Calculations on a CoCr3(111) slab (#223) (a half-occupied layer of Cr termination above Co) with r2SCAN yield an outer atoms move out from slab middle (Cr) of 0.17 Å.
Calculations on a CrO(221) slab (#66) (a half-occupied layer of Cr termination above O) with r²SCAN+U yield an outer atoms move out from slab middle (Cr) of -0.82 Å.
Calculations on an ordered Mg0.5Zn0.5Te(101) slab (#122) (a half-occupied layer of Te termination above Mg) with r²SCAN+rVV10 yield an outer atoms move out from slab middle (Te) of 0.07 Å.
Calculations on a Rb5GeP3(100) slab (#62) (Rb termination above Rb and P) with r²SCAN+rVV10 yield an outer atoms move out from slab middle (Rb) of -0.34 Å.
With r2SCAN, we obtain for a Sr13Si14O(100) slab (#12) (2 Sr termination above Sr) an outer atoms move out from slab middle (Sr) of -0.06 Å.
With r2SCAN, we obtain for a ZrNa2Ge2O7(1-10) slab (#2) (O termination above O) an outer atoms move out from slab middle (O) of -0.64 Å.
With r2SCAN, we obtain for a GaTi5Sb2(101) slab (#140) (Ti termination above Sb) an outer atoms move out from slab middle (Ti) of -0.30 Å.
With r²SCAN+rVV10, we obtain for a TiBa2Se4(001) slab (#11) (Ba termination above Se) an outer atoms move out from slab middle (Ba) of -0.34 Å.
With r2SCAN, we obtain for an ordered Mg0.75Cd0.25O(010) slab (#31) (MgCdO termination above O) an outer atoms move out from slab middle (Mg) of -0.25 Å, an outer atoms move out from slab middle (Cd) of -0.20 Å and an outer atoms move out from slab middle (O) of -0.10 Å.
With r²SCAN+U, we obtain for a VBaAs2O8(100) slab (#14) (O termination above O, O and BaAs) an outer atoms move out from slab middle (O) of 0.06 Å.
Calculations on a Ta3B4(112) slab (#71) (B termination above TaB) with r2SCAN yield an outer atoms move out from slab middle (B) of -0.05 Å.
With r²SCAN+rVV10, we obtain for a SnSe5(100) slab (#12) (2 Se termination above SnSe) an outer atoms move out from slab middle (Se) of -0.01 Å.
Calculations on a SrBa2O3(010) slab (#70) (SrBa2O3 termination above SrBa2O3) with r2SCAN yield an outer atoms move out from slab middle (O) of -0.14 Å, an outer atoms move out from slab middle (Ba) of 0.04 Å and an outer atoms move out from slab middle (Sr) of -0.15 Å.
With r²SCAN+rVV10, we obtain for an Ag2CaF6(1-10) slab (#2) (F termination above F, F and CaAg2) an outer atoms move out from slab middle (F) of -0.08 Å.
Calculations on a PtCs2Cl4(100) slab (#123) (a half-occupied layer of Cs termination above 2 Cl) with r²SCAN+rVV10 yield an outer atoms move out from slab middle (Cs) of -0.34 Å.
With r2SCAN, we obtain for the (110) surface of BaTe2O6 (Cmcm) (ending in O (out of BaO) over Te, 2 O, Ba (out of BaO) and 2 O) an outer atoms move out from slab middle (O) of -0.21 Å.
Calculations on the (001) surface of orthorhombic LaScO3 (Pnma) (ending in 2 O over O) with r2SCAN yield an outer atoms move out from slab middle (O) of -0.32 Å.
With r2SCAN, we obtain for a scheelite WSrO4(101) slab (#88) (Sr termination above O) an outer atoms move out from slab middle (Sr) of -0.27 Å.
With r2SCAN, we obtain for a FeBi2O6(103) slab (#136) (O termination above 2 O, Bi2Fe, 2 O, O and O) an outer atoms move out from slab middle (O) of -0.10 Å.
With r2SCAN, we obtain for the (111) surface of SmTl (Pm-3m) (ending in half a plane of Tl over Sm) an outer atoms move out from slab middle (Tl) of -0.20 Å.
With r2SCAN, we obtain for a NbPSe(010) slab (#71) (P termination above Nb2Se2) an outer atoms move out from slab middle (P) of -0.07 Å.
Calculations on a RuK2Cl6(11-1) slab (#12) (KCl2 termination above Cl) with r²SCAN+rVV10 yield an outer atoms move out from slab middle (Cl) of 0.02 Å and an outer atoms move out from slab middle (K) of -0.25 Å.
With r2SCAN, we obtain for an AuAsO4(10-1) slab (#15) (O termination above O and AuAs) an outer atoms move out from slab middle (O) of -0.35 Å.
Calculations on an Al2GaY6(101) slab (#71) (a half-occupied layer of Ga termination above Y) with r2SCAN yield an outer atoms move out from slab middle (Ga) of -0.65 Å.